First-principles data

When LaNb6Sn6 (P6/mmm) is calculated with r2SCAN, the bare Drude plasma energy is 2.29 eV, the lowest of the three principal unscreened plasma energies is 1.46 eV, the lowest plasmon energy ħω_pl is 16.51 eV, the solar absorptance of an opaque sample is 45 %, the luminous transmittance of a 10 nm thick film is 26 % and the width of the hyperbolic region is 0.00 eV. We ran r²SCAN+D3(BJ) on As7P5Te12 (Cm) and found that its mean interatomic distance between arsenic and its 3 nearest neighbouring atoms is 2.687 Å and its mean interatomic distance between phosphorus and its 3 nearest neighbouring atoms is 2.641 Å. When PdSnF6 (R-3m) is calculated with r2SCAN, the average volume per atom is 13.1 A^3/atom. When AgSb3S5 (C2/m) is calculated with r2SCAN, the energy above the convex hull is 35 meV atom⁻¹, the cohesive energy Ec is 3.06 eV per atom, the mass density is 4.94 g/cc and the SOC-corrected formation energy is -0.241 eV per atom. When LiHg2AlSe4 (I-4) is calculated with r2SCAN, the computed maximum bandgap in the neighbourhood of the Fermi energy is 1.358 eV and the computed electronic gap between occupied and empty levels is 1.358 eV. We ran r²SCAN+rVV10 on BeIn2Se4 (I-42m) (temperature: 600 K) and found that its lattice contribution to the thermal conductivity is 3.2 W m-1 K-1, its κL (isotopically pure) is 3.2 W m-1 K-1, its lattice thermal conductivity κL for 100 nm grains is 2.0 W m-1 K-1, its lattice thermal diffusivity is 2.0 mm²/s, its CV per unit volume is 1.58 MJ/(m³ K) and its specific-heat-weighted anharmonic phonon linewidth in percent of frequency is 2.9. We ran r2SCAN on YBiSn2O7 (Imma) and found that its elastic tensor component C44 is 84.2 GPa, its elastic tensor component C55 is 89.5 GPa and its elastic tensor component C66 is 96.1 GPa. When Y4Ir3Ag (R-3m) is calculated with r2SCAN, the interband ε2 at 3 eV is 8.8 and the interband ε2 at 5 eV is 10.